hexagonal AlN (10-10) grown on cubic CaTe (100) | r2SCAN+rVV10 with HSE06 band edges | valence band discontinuity ΔE<sub>v</sub> (positive if higher in AlN) -1.66 eV | conduction band discontinuity ΔE<sub>c</sub> (positive if higher in AlN) 1.96 eV